First-principles data

PBEsol run on ScAl2N3 in P-3m1 finished: shear modulus (VRH average) = 176.6 GPa, VRH Young's modulus = 425.6 GPa, elastic tensor component C11 = 504.9 GPa, elastic tensor component C12 = 126.6 GPa, elastic tensor component C13 = 84.95 GPa
r²SCAN run on Ba3Te2O9 in P63/mmc finished: magnetization M = 0.00 Bohr magnetons per atom
r²SCAN+rVV10 run on CsLiCl2 in P4/nmm finished: total (electronic + ionic) dielectric constant = 6.6
r²SCAN run on GeOsS in Pmn21 finished: formation energy = -0.31 eV per atom